formula  symmetry  functional  result
Cs₂LiBiBr₆  Fm-3m, No. 225  PET-MAD-S 1.6+D3(BJ) (machine-learned potential)  cell volume V 1361 Å³; number of formula units Z 4; volume per atom 34.02 Å³
Al₂PSb  P1, No. 1  HSE  unit cell volume 392.7 Å³; number of atoms in the cell 16
In₂Ga₂Al₃P₇  I-4m2, No. 119  GFN1-xTB (tight binding)  unit-cell volume 639.9 Å³; number of formula units Z 2
BeAg₂SnTe₃Se  P1, No. 1  r²SCAN  volume of the unit cell (Z = 1) 230.5 Å³